Calculated properties

K2Cd2Si2O7 [P-31m] was studied in DFT (r2SCAN), where its me* in the ab plane equals 0.41 m0 and its electron effective mass along c equals 0.46 m0.
Within r2SCAN+U, CoSn2O5 [Cmcm] is found to have an electron effective mass along c of 0.28 m0, an electron effective mass me* along the a direction of 0.29 m0 and an electron effective mass along b of 0.31 m0.
Ba2HfSeS3 [Immm] was studied in r2SCAN+rVV10, where its electron effective mass me* along the a direction equals 0.17 m0 and its electron effective mass along b equals 0.19 m0.
Within r2SCAN+U, LiU₃O₈ [Amm2] is found to have an electron effective mass along b of 8.2 m0, an electron effective mass along c of 34 m0 and an electron effective mass me* along the a direction of 44 m0.